Simulation summary

According to HSE06, monoclinic In2 Nb1 O8 Ta1 (P2) has a directional harmonic mean hole mass ⟨1/m$_{h}$*⟩⁻¹ of 1.872 m0, a VRH shear modulus G of 73.96 GPa, an aggregate Young's modulus Y (VRH) of 196.3 GPa, a frequency of the highest optical mode at Γ in the computed cell of 828.6 cm⁻¹, an enthalpy of mixing ΔH$_{mix}$ from the P2/c end members InTaO$_{4}$ and InNbO$_{4}$ of -0.058 meV per atom and a Poisson's ratio (Hill) of 0.327.
According to r2SCAN, Ca3Au4Zn2In2 (P-3m1) has a ρλ along the worst axis of 32.9 ×10⁻¹⁶ Ω m².
According to r2SCAN, orthorhombic Ag1 Cr1 Hf1 S4 (Imma) (temperature: 300 K) has a cutoff frequency for 50% of the phonon heat transport of 37 cm⁻¹ and a cutoff frequency for 90% of the phonon heat transport of 146 cm⁻¹.
According to r²SCAN+rVV10 with HSE06 band edges, the rhombohedral Sb (0001)/hexagonal Si$_{3}$N$_{4}$ (10$\bar{1}$0) interface (remark: this method failed a lab check: a barrier's change between two metals on one substrate) has an n-SBH of 3.64 eV and a p-SBH of 2.15 eV.
Experimentally, HfS2 (C6) has a band gap of 1.96 eV (indirect). At the HSE06+D3 level, rhombohedral hafnium disulfide (R$\bar{3}$m) shows a calculated E$_{g}$ of 1.9 eV.
At the r2SCAN level, monoclinic ordered Ba$_{0.4}$Ca$_{0.6}$O (P2$_{1}$/m) shows a volumetric mass density of 4.71 g/cm³, an energy relative to competing phases of 94 meV per atom and an atomisation energy per atom of 5.39 eV atom⁻¹.
At the HSE06 level, the O 1s core level of SrTa4O11 (P6322) shows an E$_{B}$ referred to the valence-band maximum (VBM) of 526.43 eV.
According to r2SCAN, orthorhombic As1 Sc4 Te3 (Cmmm) has a u$_{rms}$(Sc) along a at 298 K of 0.100 Å, a square root of the b-axis mean-square displacement of Sc at 298 K of 0.101 Å, a root mean square atomic displacement (Sc, ∥ c, 298 K) of 0.104 Å, a u$_{rms}$(As) along a at 298 K of 0.090 Å, a square root of the b-axis mean-square displacement of As at 298 K of 0.092 Å and a root mean square atomic displacement (As, ∥ c, 298 K) of 0.085 Å.